C2H6Ag2N12 (space group C2/c), electrons
functional: r2SCAN + spin-orbit coupling
remark: The undoped crystal's own electrons and holes change the coefficient by 10 μV/K or more up to 10¹⁹ per cm³ at 600 K and up to 10²⁰ at 900 K, and the second set's often at heavier doping and lower temperature too. Those values, of which some even have their sign reversed, hang on the gap, and on giving electrons and holes the same relaxation time. r2SCAN usually makes a gap too narrow. HSE06 gives these bands a gap of 1.70 eV; The electrons are so heavy that they may hop rather than move in bands, which the calculation assumes
maximum PF/τ at 300 K: 3.2 ×10¹⁰ W/(m K² s)
maximum PF/τ at 900 K: 2.1 ×10¹⁰ W/(m K² s)

rock-salt ZnO (space group Fm-3m), holes
functional: HSE06 + spin-orbit coupling
maximum PF/τ at 300 K: 130 ×10¹⁰ W/(m K² s)
maximum PF/τ at 600 K: 220 ×10¹⁰ W/(m K² s)
maximum PF/τ at 900 K: 280 ×10¹⁰ W/(m K² s)

cadmium sulfide (CdS) (space group No. 186), holes
functional: HSE06 + spin-orbit coupling
maximum PF/τ at 300 K: 9.8 ×10¹⁰ W/(m K² s)
maximum PF/τ at 600 K: 26 ×10¹⁰ W/(m K² s)
maximum PF/τ at 900 K: 45 ×10¹⁰ W/(m K² s)

Ba3Se2S (space group Immm), holes
functional: HSE06 + spin-orbit coupling
maximum PF/τ at 300 K: 18 ×10¹⁰ W/(m K² s)
maximum PF/τ at 600 K: 42 ×10¹⁰ W/(m K² s)
maximum PF/τ at 900 K: 61 ×10¹⁰ W/(m K² s)

TbAsO4 (space group I41/amd), electrons
functional: r2SCAN + spin-orbit coupling
maximum PF/τ at 300 K: 2.8 ×10¹⁰ W/(m K² s)
maximum PF/τ at 600 K: 7.7 ×10¹⁰ W/(m K² s)
maximum PF/τ at 900 K: 14 ×10¹⁰ W/(m K² s)

Cu2ZnGeTe4 (space group No. 121), CB electrons
functional: r2SCAN + spin-orbit coupling
remark: The undoped crystal's own electrons and holes change the coefficient by 10 μV/K or more up to 10²⁰ per cm³ at 300 K, up to 10²⁰ at 600 K and up to 10²⁰ at 900 K, and the second set's often at heavier doping and lower temperature too. Those values hang on the overlap, and on giving electrons and holes the same relaxation time. r2SCAN can close a real gap. HSE06 gives these bands a gap of 0.22 eV
maximum PF/τ at 300 K: 3.1 ×10¹⁰ W/(m K² s)
maximum PF/τ at 600 K: 12 ×10¹⁰ W/(m K² s)
maximum PF/τ at 900 K: 19 ×10¹⁰ W/(m K² s)

In2S3 (space group Imm2), holes
functional: HSE06 + spin-orbit coupling
maximum PF/τ at 300 K: 11 ×10¹⁰ W/(m K² s)
maximum PF/τ at 600 K: 22 ×10¹⁰ W/(m K² s)
maximum PF/τ at 900 K: 30 ×10¹⁰ W/(m K² s)

ordered Cd0.25Zn0.75O (space group No. 31), CB electrons
functional: r2SCAN + spin-orbit coupling
remark: The undoped crystal's own electrons and holes change the coefficient by 10 μV/K or more up to 10¹⁸ per cm³ at 900 K, and the second set's often at heavier doping and lower temperature too. Those values hang on the gap, and on giving electrons and holes the same relaxation time. r2SCAN usually makes a gap too narrow. HSE06 gives these bands a gap of 1.98 eV
maximum PF/τ at 300 K: 1.5 ×10¹⁰ W/(m K² s)
maximum PF/τ at 600 K: 4.2 ×10¹⁰ W/(m K² s)
maximum PF/τ at 900 K: 7.8 ×10¹⁰ W/(m K² s)

ilmenite-type TiSnO3 (space group No. 148), holes
functional: HSE06 + spin-orbit coupling
maximum PF/τ at 300 K: 2.7 ×10¹⁰ W/(m K² s)
maximum PF/τ at 600 K: 7.5 ×10¹⁰ W/(m K² s)
maximum PF/τ at 900 K: 13 ×10¹⁰ W/(m K² s)

SrLa3MgAlO8 (space group Amm2), holes
functional: r2SCAN + spin-orbit coupling
maximum PF/τ at 300 K: 20 ×10¹⁰ W/(m K² s)
maximum PF/τ at 600 K: 38 ×10¹⁰ W/(m K² s)
maximum PF/τ at 900 K: 50 ×10¹⁰ W/(m K² s)

wurtzite-stannite Cu2HgGeS4 (space group Pmn21), electrons
functional: r2SCAN + spin-orbit coupling
remark: The undoped crystal's own electrons and holes change the coefficient by 10 μV/K or more up to 10¹⁸ per cm³ at 600 K and up to 10¹⁹ at 900 K, and the second set's often at heavier doping and lower temperature too. Those values hang on the gap, and on giving electrons and holes the same relaxation time. r2SCAN usually makes a gap too narrow. HSE06 gives these bands a gap of 1.18 eV
(S²σ/τ)_max at T = 900 K subject to abs(S) ≥ 100 μV/K: 6.4 ×10¹⁰ W/(m K² s)

melilite-type Ba2MgGe2O7, holes
functional: r2SCAN + spin-orbit coupling
remark: The holes are so heavy that they may hop rather than move in bands, which the calculation assumes
maximum PF/τ at 300 K: 7.4 ×10¹⁰ W/(m K² s)